Task: estimate the DFT-r2SCAN result for K$_2$RhF$_4$ (potassium rhodium fluoride) in I4/mmm (remark: the magnetic order is undecided).
Answer: total spin moment 0.00 μB per formula unit

Q: What does DFT-r2SCAN give for anhydrite (calcium sulfate) in Cmcm?
A: The total spin moment is 0.00 μB per formula unit.

Task: estimate the DFT-r2SCAN result for EuAl$_4$S$_7$ (europium aluminum sulfide) in Pmn2$_1$.
Answer: total spin moment 7.00 μB per formula unit

Q: What does r²SCAN+rVV10 give for zinc diarsenide in I4$_1$22?
A: The total spin moment is 0.00 μB per formula unit.